Computed values

According to DFT-PBE, TaTiSi2 (space group Cmmm, #65) has a unit-cell volume of 122.8 Å³ and a number of formula units Z of 2.

According to DFT-r2SCAN, W4GeSi7 (space group Imm2, #44) has a unit-cell volume of 327.2 Å³ and a number of formula units Z of 2.

According to r2SCAN+U, MnTcO4Br (space group C2/m, #12) has a unit-cell volume (Z = 4) of 546.3 Å³.

At the DFT-PBE level, CsScF4 (space group P4/mmm, #123) shows a unit-cell volume of 116.8 Å³ and a number of formula units Z of 1.